Computed values

When trigonal calcium magnesium copper arsenide (Ca$_{3}$Mg$_{2}$Cu$_{2}$As$_{4}$) (P-3m1) is calculated with r2SCAN, the √⟨u²⟩ per Cartesian component for Ca at 298 K is 0.096 angstrom, the √⟨u²⟩ per Cartesian component for Mg at 298 K is 0.094 angstrom, the √⟨u²⟩ per Cartesian component for Cu at 298 K is 0.101 angstrom and the √⟨u²⟩ per Cartesian component for As at 298 K is 0.086 angstrom.

When paolovite (Pd$_{2}$Sn) is calculated with r2SCAN, the √⟨u²⟩ per Cartesian component for Pd at 298 K is 0.102 angstrom and the √⟨u²⟩ per Cartesian component for Sn at 298 K is 0.095 angstrom.

When tetragonal Zn$_{2}$GeSe$_{4}$ (I-42m) is calculated with r2SCAN, the √⟨u²⟩ per Cartesian component for Zn at 298 K is 0.114 angstrom, the √⟨u²⟩ per Cartesian component for Ge at 298 K is 0.097 angstrom and the √⟨u²⟩ per Cartesian component for Se at 298 K is 0.102 angstrom.

When half-Heusler TiCoAs (F-43m) is calculated with r2SCAN, the √⟨u²⟩ per Cartesian component for Ti at 298 K is 0.060 angstrom, the √⟨u²⟩ per Cartesian component for Co at 298 K is 0.059 angstrom and the √⟨u²⟩ per Cartesian component for As at 298 K is 0.059 angstrom.

When orthorhombic lithium phosphide (LiP$_{5}$) (Pna2$_{1}$) is calculated with r2SCAN, the √⟨u²⟩ per Cartesian component for Li at 298 K is 0.255 angstrom and the √⟨u²⟩ per Cartesian component for P at 298 K is 0.104 angstrom.

We ran r2SCAN on hexagonal intermetallic YZnSn (P6$_{3}$/mmc) and found that its √⟨u²⟩ per Cartesian component for Y at 298 K is 0.086 angstrom, its √⟨u²⟩ per Cartesian component for Zn at 298 K is 0.100 angstrom and its √⟨u²⟩ per Cartesian component for Sn at 298 K is 0.082 angstrom.

We ran r²SCAN+rVV10 on CaFe2O4-type BaDy$_{2}$S$_{4}$ and found that its √⟨u²⟩ per Cartesian component for Ba at 298 K is 0.091 angstrom, its √⟨u²⟩ per Cartesian component for Dy at 298 K is 0.084 angstrom and its √⟨u²⟩ per Cartesian component for S at 298 K is 0.089 angstrom.

When triclinic cobalt vanadium oxide (CoVO$_{3}$) (P-1) is calculated with r²SCAN+U, the √⟨u²⟩ per Cartesian component for Co at 298 K is 0.070 angstrom, the √⟨u²⟩ per Cartesian component for V at 298 K is 0.062 angstrom and the √⟨u²⟩ per Cartesian component for O at 298 K is 0.074 angstrom.

We ran r2SCAN on orthorhombic copper magnesium scandium selenide (CuMgScSe$_{3}$) (Cmcm) and found that its √⟨u²⟩ per Cartesian component for Cu at 298 K is 0.125 angstrom, its √⟨u²⟩ per Cartesian component for Mg at 298 K is 0.154 angstrom, its √⟨u²⟩ per Cartesian component for Sc at 298 K is 0.106 angstrom and its √⟨u²⟩ per Cartesian component for Se at 298 K is 0.102 angstrom.

We ran r2SCAN on hexagonal Pd$_{2}$Ge (P-62m) and found that its √⟨u²⟩ per Cartesian component for Pd at 298 K is 0.098 angstrom and its √⟨u²⟩ per Cartesian component for Ge at 298 K is 0.092 angstrom.

When Ag4TeSe5 (I4/m) is calculated with r2SCAN, the √⟨u²⟩ per Cartesian component for Ag at 298 K is 0.124 angstrom, the √⟨u²⟩ per Cartesian component for Te at 298 K is 0.101 angstrom and the √⟨u²⟩ per Cartesian component for Se at 298 K is 0.142 angstrom.

We ran r2SCAN on rhombohedral lanthanum rhodium oxide (La$_{6}$RhO$_{12}$) (R-3) and found that its √⟨u²⟩ per Cartesian component for La at 298 K is 0.074 angstrom, its √⟨u²⟩ per Cartesian component for Rh at 298 K is 0.062 angstrom and its √⟨u²⟩ per Cartesian component for O at 298 K is 0.090 angstrom.